Compound & Space group & Functional & Remark & Result \\
\hline
Ba5Ge3H & I4/mcm & r²SCAN+rVV10 & - & heat of formation -0.68 eV atom⁻¹ \\
Ti2PtAl & P3m1 & EAM (force field) & doubtful: it relaxed to a cell whose proportions differ from the given one's by over 8% & cell volume per atom 16.6 Å³ per atom \\
AgPaF6 & R-3m & r²SCAN & - & magnetic moment 0.00 Bohr magnetons per atom \\
TlYbF3 & Pm-3m & HSE & - & crystal density 7.52 g cm⁻³; E_hull (compound itself excluded from the hull) 240 meV atom⁻¹ \\